DFT results

orthorhombic samarium fluoride
functional: r2SCAN
remark: 4f levels left out
distance to the convex hull: 0.0 meV atom⁻¹
ρ: 6.74 g/cc
measured: density = 6.643 g/cm³ (orthorhombic YF3 type, X-ray density, X-ray diffraction)

monoclinic KNi2(SeO4)2(OH)·H2O (Cm)
functional: r2SCAN+U shifted to the HSE06 gap
principal index of refraction at λ = 589 nm with vibration direction 33° from c: 1.75
b-axis refractive index at 589 nm: 1.76
refractive index for 589 nm light polarised at an angle of 57° to the a-axis: 1.79

YAl3N4 (Cm), Ti on Y's site
functional: r2SCAN, against HSE06's band edges
donor CTL below the CB minimum: 0.75 eV
depth of the defect's deepest level from the nearer band edge: 0.75 eV

X1-YSO, Mg incorporated on the Y sublattice, site 4e at 0.03 0.13 0.23
functional: r2SCAN with HSE06 band edges
remark: further charges may be stable
N_unpaired (q = +2): 1
N_unpaired (q = 0): 1
N_unpaired (q = -1): 0.00

hexagonal ZnS(10-10) grown on wurtzite-kesterite Ag2ZnSiS4(010)
functional: r2SCAN+rVV10
work per unit area to separate the interface into two free surfaces: 0.56 J m-2
shortest distance across the interface: 2.34 angstrom
interface dipole potential: 0.01 eV

rhombohedral WZnMg2O6 (R3)
functional: r2SCAN
average volume per atom: 10.6 Å³ per atom

trigonal Mo2ScAgO8 (P-3m1)
functional: HSE06
calculated lowest direct bandgap: 4.46 eV
bandgap calculated with spin–orbit coupling (SOC): 4.38 eV

C10H10N2O4 (P21/c)
functional: HSE06
calculated E_gap: 3.42 eV

La2Ni8P (Amm2)
functional: r2SCAN
shortest Ni–P distance: 2.21 angstrom
smallest nickel–nickel separation d_min: 2.42 angstrom
shortest La–Ni distance: 2.82 angstrom

rhombohedral ScSiSe3 (R-3), holes
functional: HSE06 + spin-orbit coupling
Seebeck coefficient at 900 K and a carrier concentration of 1e+18 cm⁻³: 786 μV K⁻¹
Seebeck coefficient at 900 K and a carrier concentration of 1e+19 cm⁻³: 588 μV K⁻¹
Seebeck coefficient at 900 K and a carrier concentration of 1e+20 cm⁻³: 389 μV K⁻¹
Seebeck coefficient at 900 K and a carrier concentration of 1e+21 cm⁻³: 190 μV K⁻¹

rhombohedral Pt3Na2P (R-3m)
functional: r2SCAN with the coupling to phonons
r2SCAN Sommerfeld coefficient: 5.64 mJ/(mol K²)

LiN3 (C2/m)
functional: r2SCAN
ρ: 1.90 g/cc
E_hull (compound itself excluded from the hull): 52 meV atom⁻¹
atomization energy per atom: 4.15 eV/atom
measured: density = 1.83 g/cm³ (monoclinic)

orthorhombic Co2Ta3Hf (Fmm2)
functional: r2SCAN
smallest cobalt–cobalt separation d_min: 2.53 angstrom
shortest Ta–Co distance: 2.59 angstrom
shortest Hf–Co distance: 2.64 angstrom

rhombohedral Pd9Ca2Ba (R-3m)
functional: r2SCAN
abs. cross section per particle volume (small sphere in water, 400–700 nm): 19 μm²/μm³
abs. cross section per particle volume (small sphere in water, 700–1350 nm): 5.5 μm²/μm³

rhombohedral Li4CdAs2 (R-3m)
functional: r2SCAN
calculated minimum direct band gap: 0.602 eV

trigonal HfTe2(0001) grown on fcc Cu(111)
functional: r2SCAN+rVV10
work per unit area to separate the interface into two free surfaces: 1.04 J m-2
shortest distance across the interface: 2.55 angstrom
ΔΦ (HfTe2 relative to Cu): -0.169 eV